First-principles data

Formula, Space group, Case, Method, Result
Th2N2Te, I4/mmm, "(103) surface, ending in N over Th2Te, from the bulk band edges", HSE06, surface EA 2.22 eV
Ag1 Br8 Ce2, No. 12, -, HSE06, largest unsigned sphere-projected magnetic moment among cerium sites 0.98 Bohr magnetons; largest unsigned sphere-projected magnetic moment among bromine sites 0.27 Bohr magnetons; largest unsigned sphere-projected magnetic moment among silver sites 0.27 Bohr magnetons